DFT results

crystal & space group & theory & remark & result \\
\hline
Zn$_3$NSb & No. 221 & PET-OMAD-S (machine-learned potential) & - & cell volume V (Z = 1) 74.97 Å³ \\
Ga$_2$AlP$_3$ & No. 156 & r²SCAN & - & cell volume V (Z = 1) 122.2 Å³ \\
palladium ditelluride & No. 164 & GGA-PBE & - & cell volume V (Z = 1) 75.90 Å³ \\
LiFeZr₂F₁₁ & C2/m, No. 12 & PBE+U & - & cell volume V 426.6 Å³; number of atoms in the cell 30 \\
Mn2O(PO4)2 & Pnma & r2SCAN+U & - & cell volume V 623.0 Å³; number of formula units Z 4 \\
AgAlO2 & P63/mmc & OFR2 & - & cell volume V (Z = 2) 87.69 Å³ \\
FePd$_4$Pt$_3$ & No. 59 & r²SCAN & - & cell volume V 237.1 Å³; number of atoms in the cell 16 \\
CdHg3BeTe5 & R3m & r²SCAN & - & cell volume V (hexagonal axes, 30 atoms) 987.4 Å³ \\
PtTi$_2$S$_3$Se$_3$ & No. 156 & rVV10 & - & cell volume V 190.8 Å³; number of atoms in the cell 9 \\
CoMn$_2$VO$_6$ & No. 146 & GGA-PBEsol & doubtful & cell volume V (hexagonal axes, 30 atoms) 280.0 Å³ \\
Cd$_6$HgSe$_3$Te$_4$ & No. 160 & HISS & - & cell volume V (hexagonal axes, 42 atoms) 1344 Å³ \\
MgGa$_2$SiSb$_4$ & No. 121 & GGA-PBEsol & - & cell volume V 468.0 Å³; number of formula units Z 2; volume per atom 29.25 Å³ \\
KSrSb & No. 194 & PBEsol+D3 & - & cell volume V 199.9 Å³; number of atoms in the cell 6 \\
Al$_6$Sb$_5$Bi & No. 115 & optB88-vdW & - & cell volume V (12 atoms) 369.7 Å³; volume per atom 30.81 Å³ \\
K$_2$MgSnTe$_4$ & No. 121 & HSE & - & cell volume V 560.6 Å³; number of atoms in the cell 16 \\
gallium phosphide & No. 166 & r²SCAN & - & cell volume V (hexagonal axes, Z = 6) 243.8 Å³; volume per atom 20.32 Å³ \\